1. SrNiCuSi in R3m: PBEsol+DMFT γ 4.884 mJ/(mol K²)
2. LaCu₃Rh₄O₁₂ in Im-3: r²SCAN+U energy above the hull (EAH) 8 meV/atom, density of states at the Fermi level 0.15 per eV per atom, bare Sommerfeld coefficient 7.2 mJ/(mol K²), crystal density 7.39 g/cm3
3. Co₂VAl in Fm-3m: r²SCAN energy above the hull (EAH) 0.0 meV/atom, cohesive energy 4.87 eV/atom, density of states at the Fermi level 0.28 per eV per atom, bare Sommerfeld coefficient 2.64 mJ/(mol K²), crystal density 6.95 g/cm3
4. CaNi₅Ge₂ in Immm: r²SCAN energy above the hull (EAH) 58 meV/atom, cohesive energy 4.45 eV/atom, density of states at the Fermi level 0.53 per eV per atom, bare Sommerfeld coefficient 10.00 mJ/(mol K²), crystal density 7.16 g/cm3
5. BiGaCrO6 in P42nm: r²SCAN isochoric heat capacity C_V at T = 50 K 19.8 J/(mol K), isochoric heat capacity C_V at T = 100 K 63.0 J/(mol K), isochoric heat capacity C_V at T = 200 K 132.3 J/(mol K), isochoric heat capacity C_V at T = 298 K 170.1 J/(mol K), isochoric heat capacity C_V at T = 600 K 207.9 J/(mol K), isochoric heat capacity C_V at T = 1000 K 217.8 J/(mol K)
6. KNa2YSi6O15 in Imma: r²SCAN entropy of lattice vibrations at 50 K 32 J/(mol K), entropy of lattice vibrations at 100 K 112 J/(mol K), entropy of lattice vibrations at 200 K 280 J/(mol K), entropy of lattice vibrations at 298 K 428 J/(mol K), entropy of lattice vibrations at 600 K 765 J/(mol K), entropy of lattice vibrations at 1000 K 1055 J/(mol K)
7. NbCo₂ in Fd-3m: PBEsol+DMFT γ 13.794 mJ/(mol K²); vs expt.: Sommerfeld coefficient 18.9 mJ/(mol K²) (MgCu2 type)
8. Zr8Ru3Zn in P4/mmm: r²SCAN energy above the hull (EAH) 28 meV/atom, cohesive energy 5.88 eV/atom, density of states at the Fermi level 0.78 per eV per atom, bare Sommerfeld coefficient 22.0 mJ/(mol K²), crystal density 7.83 g/cm3
9. ScZr₄Pt₅Sn₅ in R3m: r²SCAN energy above the hull (EAH) 5 meV/atom, cohesive energy 5.91 eV/atom, density of states at the Fermi level 0.29 per eV per atom, bare Sommerfeld coefficient 10.3 mJ/(mol K²), crystal density 10.12 g/cm3, E_form (SOC) -1.135 eV/atom
10. Hf2MoAl3 in R-3m: r²SCAN energy above the hull (EAH) 0.0 meV/atom, cohesive energy 5.31 eV/atom, density of states at the Fermi level 0.61 per eV per atom, bare Sommerfeld coefficient 8.64 mJ/(mol K²), crystal density 8.47 g/cm3, E_form (SOC) -0.456 eV/atom
11. CoGa₂ in P4/mmm, -1% biaxial strain in the (110) plane: PBEsol+DMFT γ 4.668 mJ/(mol K²)
12. Ba₂Ni₃F₁₀ in C2/m: r²SCAN+U entropy of lattice vibrations at 50 K 33 J/(mol K), entropy of lattice vibrations at 100 K 114 J/(mol K), entropy of lattice vibrations at 200 K 272 J/(mol K), entropy of lattice vibrations at 298 K 394 J/(mol K), entropy of lattice vibrations at 600 K 638 J/(mol K), entropy of lattice vibrations at 1000 K 824 J/(mol K)
13. BaNiGa in C2/m: r²SCAN+rVV10 energy above the hull (EAH) 28 meV/atom, cohesive energy 3.73 eV/atom, density of states at the Fermi level 0.45 per eV per atom, bare Sommerfeld coefficient 3.21 mJ/(mol K²), crystal density 5.55 g/cm3
14. TaMoW₂ in Fm-3m, on the lattice of TaNbW2: PBEsol+DMFT γ 4.568 mJ/(mol K²)
15. Zr₆NiP₂ in P-62m: r²SCAN energy above the hull (EAH) 43 meV/atom, cohesive energy 5.94 eV/atom, density of states at the Fermi level 0.73 per eV per atom, bare Sommerfeld coefficient 15.48 mJ/(mol K²), crystal density 6.60 g/cm3
16. RuRh3Co2 in P3m1: PBEsol+DMFT γ 48.654 mJ/(mol K²)